When CaTiF5 in P21/c is calculated with r²SCAN+U, the total magnetic moment per formula unit is 1.00 μB. We ran r²SCAN on monoclinic Fe$_{3}$NS$_{2}$ in C2, monoclinic and found that its total magnetic moment is 0.00 μB/formula unit. When tetragonal IrNi$_{2}$Cu in P4/mmm, tetragonal is calculated with PBE (remark: other calculations of this phase find no net moment), the magnetic moment is 1.58 μB/formula unit. When LiAuF6 in P63/m is calculated with r²SCAN, the total spin moment is 0.00 μB/formula unit. We ran r²SCAN on trigonal CoNiCu in P3m1, trigonal (remark: other calculations of this phase find no net moment) and found that its magnetic moment per formula unit is 2.45 μB. When tetragonal YFeB in P4/nmm, tetragonal is calculated with rMS-RPBEl, the net moment is 1.53 μB/formula unit. When cubic MgCr$_{2}$O$_{4}$ (magnesium chromite) in Fd-3m, cubic is calculated with PBE (remark: in its own antiferromagnetic order), the net magnetisation per formula unit is 0.00 μ_B. We ran rVV10 on ScOs2 in P63/mmc and found that its total spin moment per formula unit is 0.00 μB. We ran r²SCAN on Tm2CdGe2 in P4/mbm (remark: 4f moments left out) and found that its magnetic moment per formula unit is 0.00 μB. When cubic YPtSb (yttrium platinum antimonide) in F-43m, cubic is calculated with HSE06, the magnetic moment per formula unit is 0.00 μB. We ran r²SCAN+rVV10 on MgAl2S4 in P-3m1 and found that its net moment is 0.00 μB/formula unit. We ran r²SCAN on monoclinic LiBrF$_{2}$ in C2, monoclinic and found that its net moment is 0.00 μB/formula unit. When orthorhombic CaIrBe in Imma, orthorhombic is calculated with r²SCAN, the magnetic moment is 0.00 μB/formula unit. When hexagonal Sr$_{3}$NiPd$_{8}$ in P-6m2, hexagonal is calculated with PBEsol (remark: the magnetic order is undecided), the magnetic moment is 0.63 μB/formula unit. When trigonal LiLa$_{3}$Mg$_{2}$Ag$_{3}$As$_{6}$ in P31m, trigonal is calculated with r²SCAN, the magnetic moment is 0.00 μB per formula unit. When tetragonal NiPdCu$_{2}$ in P4/mmm, tetragonal is calculated with r²SCAN, the net moment per formula unit is 0.00 μB. We ran r²SCAN on rhombohedral CrWF$_{6}$ in R-3, rhombohedral and found that its magnetic moment is 0.00 μB per formula unit. When trigonal KZnGaAl$_{2}$P$_{4}$ in P3m1, trigonal is calculated with PBEsol, the total magnetic moment is 0.00 μB per formula unit. When monoclinic SiO$_{2}$ (silica) in P2$_{1}$/c, monoclinic is calculated with r²SCAN+rVV10, the net magnetic moment is 0.00 μB/formula unit. When rhombohedral BaSr$_{2}$V$_{2}$O$_{8}$ in R-3m, rhombohedral is calculated with r²SCAN+U, the magnetic moment per formula unit is 0.00 μB. When hexagonal CuAuO$_{2}$ in P6$_{3}$/mmc, hexagonal is calculated with HISS, the net moment is 1.97 μB/formula unit. We ran r²SCAN+rVV10 on LiBiO2 in Fdd2 and found that its total spin moment is 0.00 μB per formula unit. When orthorhombic Cu$_{2}$SiSe$_{2}$S in Cmc2$_{1}$, orthorhombic is calculated with B3LYP, the total magnetic moment per formula unit is 0.00 μB. When triclinic Zn$_{15}$NiW$_{8}$O$_{32}$ in P1, triclinic is calculated with r²SCAN+U, the net moment per formula unit is 0.00 μB. When trigonal SrMn(PO$_{4}$)$_{2}$ in P-3, trigonal is calculated with r²SCAN+U (remark: the magnetic order is undecided), the magnetic moment is 3.0 μB/formula unit. We ran WC on cubic perovskite SrFeO3 in Pm-3m and found that its net magnetic moment is 3.51 μB per formula unit. We ran HSE06 on orthorhombic KBiCrO$_{3}$ in Imm2, orthorhombic (remark: another spin order may be lower) and found that its net magnetic moment is 3.50 μB per formula unit. We ran r²SCAN on rhombohedral Gd$_{2}$NH in R-3m, rhombohedral and found that its net magnetic moment is 0.33 μB/formula unit. We ran r²SCAN on hexagonal YbGaC$_{3}$ in P6/mmm, hexagonal and found that its total magnetic moment is 0.00 μB/formula unit. When rhombohedral PtNi$_{6}$ in R-3, rhombohedral is calculated with r²SCAN (remark: another spin order may be lower), the total spin moment is 4.97 μB/formula unit. We ran r²SCAN on rhombohedral BaBi$_{2}$Mn$_{2}$O$_{8}$ in R-3, rhombohedral and found that its total magnetic moment is 0.00 μB/formula unit. When triclinic PtSnSbS$_{4}$Cl$_{3}$ in P-1, triclinic is calculated with r²SCAN+rVV10, the net magnetisation per formula unit is 0.00 μ_B.